Simulation summary

## hexagonal Hf<sub>4</sub>AuC<sub>2</sub>Sb (P-6m2, no. 187)
r²SCAN results
Poisson's ratio: 0.33
mass density: 13 g/cc
bulk modulus: 160 GPa